Calculated properties

Crystal & Space group & Case & Method & Remark & net magnetization [μB per atom] \\
\hline
CrFeAs$_{2}$ & No. 58 & - & DFT (r2SCAN) & the magnetic order is undecided & 1.40 \\
La$_{2}$Rh$_{5}$Cu$_{5}$ & No. 47 & - & DFT (r2SCAN) & - & 0.00 \\
fcc rhodium metal & - & - & DFT (r2SCAN) & - & 0.00 \\
Ba$_{3}$ZrNb$_{2}$O$_{9}$ & No. 194 & - & DFT (r2SCAN) & - & 0.00 \\
Sc$_{4}$Pd$_{3}$Cu & No. 123 & - & DFT (r2SCAN) & - & 0.00 \\
TiTaO$_{4}$ & No. 119 & +1.6% biaxial strain in (001), no Poisson relaxation & LAK & - & 0.14 \\
VFeNiSi & F-43m & - & DFT (r2SCAN) & - & 0.20 \\
K3BiPu3S8 & R-3m & - & r²SCAN+rVV10 & - & 0.93 \\
tetragonal strontium nickel molybdate & - & - & r²SCAN+U & - & 0.00 \\
Ti$_{6}$Ge$_{5}$ & No. 72 & - & DFT (LDA) & - & 0.00 \\
RbPu$_{2}$Br$_{7}$ & No. 65 & - & r²SCAN+rVV10 & - & 0.00 \\
Ca$_{2}$CoNiIn$_{4}$ & No. 38 & at the lattice parameters of Ca$_{2}$NiAuIn$_{4}$ & v2-sregTM & - & 0.15 \\
B2 TiAu & - & 5 GPa & r²SCAN+rVV10 & - & 0.56 \\
C24H24MnN6O10 & P-1 & - & r²SCAN+rVV10 & - & 0.08 \\
Sr3Mg3Hg8 & Immm & - & DFT (r2SCAN) & - & 0.00 \\
Pd$_{3}$Zn$_{10}$ & No. 121 & - & DFT (r2SCAN) & - & 0.00 \\
PbSe$_{4}$ & No. 4 & - & r²SCAN+rVV10 & - & 0.00 \\
BaCo$_{2}$Pb$_{2}$ & No. 139 & - & MS0 & - & 0.70 \\
RbK2PuF6 (rubidium potassium plutonium fluoride) & P21/c, #14 & - & DFT (r2SCAN) & - & 0.50 \\
SrReF$_{6}$ & No. 148 & - & vdW-DF & - & 0.38 \\
Fe$_{3}$PtAs$_{8}$ & No. 10 & - & DFT (r2SCAN) & - & 0.01 \\
Na2CeUTe4 (sodium cerium uranium telluride) & P2/m, #10 & - & r²SCAN+rVV10 & - & 0.00 \\
TiVO$_{4}$ & No. 20 & - & r²SCAN+U+rVV10 & - & 0.17 \\
CaRuSi$_{2}$ & No. 11 & - & DFT (r2SCAN) & - & 0.00 \\